Simulation summary

At the r2SCAN with HSE06 band edges level, H vacancy in LiZn(CO3)(OH) (Pmn21) shows a transition level below conduction band (+1/0) of 5.74 eV and a transition level below conduction band (0/-1) of 3.62 eV.

According to r2SCAN with HSE06 band edges, a Si_B center in Ag2BGaO4 (I-4) (remark: further charges may be stable) has a transition level below conduction band (+1/0) of 0.04 eV.